First-principles data

r²SCAN run on LiO12Te3V [P2, No. 3] finished: unit-cell volume = 204.2 Å³, number of formula units Z = 1
MACE-MPA-0+D3(BJ) (machine-learned potential) run on SSeSi [P3m1, No. 156] finished: unit-cell volume = 58.51 Å³, number of atoms in the cell = 3
r²SCAN run on Cu2ZnGeSe3Te [Cm] finished: unit-cell volume = 369.3 Å³, number of atoms in the cell = 16
r²SCAN run on ClF13Sr7 [P-6, No. 174] finished: unit-cell volume (21 atoms) = 328.4 Å³, volume per atom = 15.64 Å³
PBE+U run on Gd2Cd6Si3 (gadolinium cadmium silicide) [P-62m, No. 189] finished: unit-cell volume (Z = 1) = 244.6 Å³
r²SCAN run on dolomite-type B2O6SnSr finished: unit-cell volume (hexagonal axes, Z = 3) = 357.6 Å³
r²SCAN run on CuRhZrS4 (copper rhodium zirconium sulfide) [P4_122, No. 91] finished: unit-cell volume (28 atoms) = 518.3 Å³
r2SCAN+rVV10 run on BiBrPo [P3m1, No. 156] finished: unit-cell volume = 107.3 Å³, number of atoms in the cell = 3
r2SCAN0 run on Bi4O3(BO3)2 [P21/c] finished: unit-cell volume = 809.4 Å³, number of atoms in the cell = 60
r2SCAN+rVV10 run on Zr2GaN (zirconium gallium nitride) [R-3m, No. 166] finished: unit-cell volume (hexagonal axes) = 191.2 Å³, number of atoms in the cell = 12
r2SCAN+rVV10 run on K3NaTl2I6 (potassium sodium thallium iodide) [C2/m, No. 12] finished: unit-cell volume (24 atoms) = 986.9 Å³, volume per atom = 41.12 Å³
r2SCAN+U run on SrZnNiO3 (strontium zinc nickel oxide) [C2/m, No. 12] finished: unit-cell volume = 283.7 Å³, number of atoms in the cell = 24
r2SCAN+rVV10 run on Ni2IrSe6 (nickel iridium selenide) [C2/m, No. 12] finished: unit-cell volume (Z = 2) = 337.0 Å³, volume per atom = 18.72 Å³
r²SCAN run on WRu7 [P-6m2] finished: unit-cell volume (Z = 1) = 110.2 Å³, volume per atom = 13.77 Å³
HSE06 run on Al5N4Sb [I-4m2, No. 119] finished: unit-cell volume = 269.2 Å³, number of formula units Z = 2
r2SCAN+rVV10 run on LiAgBr2 (lithium silver bromide) [P-4m2, No. 115] finished: unit-cell volume = 107.6 Å³, number of atoms in the cell = 4
PBE run on AlB4N5 [R3m, No. 160] finished: unit-cell volume (hexagonal axes) = 205.6 Å³, number of atoms in the cell = 30
PBE run on ClFY2 [R3m, No. 160] finished: unit-cell volume (hexagonal axes, 12 atoms) = 291.6 Å³, volume per atom = 24.30 Å³
r2SCAN+rVV10 run on BrH4IRb6 [C2/m, No. 12] finished: unit-cell volume = 774.1 Å³, number of atoms in the cell = 24
HSE06 run on intermetallic YTiRh2 [P4/mmm, No. 123] finished: unit-cell volume (4 atoms) = 68.44 Å³
r²SCAN run on KMnInAs2 (potassium manganese indium arsenide) [P3m1, No. 156] finished: unit-cell volume (5 atoms) = 133.1 Å³
r²SCAN run on monoclinic P4Ru finished: unit-cell volume = 154.9 Å³, number of atoms in the cell = 10
r2SCAN+U+rVV10 run on Rb2GaTiCl6 (rubidium gallium titanium chloride) [C2/m, No. 12] finished: unit-cell volume = 562.2 Å³, number of formula units Z = 2
MACE-MPA-0+D3(BJ) (machine-learned potential) run on BiGe2SbSe6 [R3, No. 146] finished: unit-cell volume (hexagonal axes) = 811.8 Å³, number of formula units Z = 3, volume per atom = 27.06 Å³